wurtzite cadmium sulfide (space group P6_3mc, no. 186), biaxially strained by +1.5% in the (11-20) plane; TASK; calculated band gap: 2.54 eV; vs measured: unstrained CdS (wurtzite, P63mc): band gap = 2.53 eV (300 K)
SnIn2Au4Sb (space group Fmmm, no. 69); DFT-r2SCAN; bulk modulus: 79 GPa
WDyB4 (space group Pbam, no. 55), temp. 300 K; DFT-r2SCAN; lattice thermal conductivity: 38 W/(m K); isotopically pure lattice thermal conductivity: 41 W/(m K); lattice thermal conductivity in 100 nm grains: 13 W/(m K); lattice thermal diffusivity: 15 mm²/s; isochoric heat capacity: 2.58 MJ/(m³ K); heat capacity weighted anharmonic linewidth percent of frequency: 0.34
GeSbTe3 (space group R-3, no. 148); r2SCAN+D3(BJ); lowest optical phonon at the zone centre (negative if imaginary): 39.02 cm⁻¹
Co4NbSc (space group F-43m, no. 216); WC (remark: doubtful: it includes the strain energy of another functional's geometry); energy of formation: -0.27 eV/atom
AlTlRb2O4 (space group I-4, no. 82); r2SCAN+SOC; r2SCAN gap with the coupling: 2.31 eV
Au3GeP7 (space group P21/m), electrons; r2SCAN+SOC (remark: The undoped crystal's own electrons and holes change the coefficient by 10 μV/K or more up to 10²⁰ per cm³ at 300 K, up to 10²⁰ at 600 K and up to 10²¹ at 900 K, and the second set's often at heavier doping and lower temperature too. Those values, of which some even have their sign reversed, hang on the overlap, and on giving electrons and holes the same relaxation time. r2SCAN can close a real gap. HSE06 gives these bands no gap); Seebeck coefficient at 900 K (doping 1e+18 per cm³): 4 μV/K; Seebeck coefficient at 900 K (doping 1e+19 per cm³): 3 μV/K; Seebeck coefficient at 900 K (doping 1e+20 per cm³): -7 μV/K; Seebeck coefficient at 900 K (doping 1e+21 per cm³): -52 μV/K
hexagonal niobium diboride, aluminum-on-boron substitution, 6.25% Al-doped; r2SCAN+SOC; density of states within about 0.4 eV of the Fermi level: 0.314 states/eV per atom
silicon-carbon-hydrogen glass (18 at.% Si, 51 at.% C and 31 at.% H, 1.798 g/cm3); r2SCAN+rVV10 (remark: a learned potential made the glass); harmonic heat capacity (500 K): 1.33 J/(g K); harmonic heat capacity (600 K): 1.48 J/(g K)
CePt3 (space group Pm-3m); DFT-r2SCAN; bulk modulus: 188 GPa
Sn2GaPd6 (space group P-62m, no. 189); DFT-r2SCAN; volume: 16.3 Å³/atom
ordered CuS0.25Se0.25Te0.5 (space group P3m1, no. 156); DFT-r2SCAN; energy of formation: -0.12 eV/atom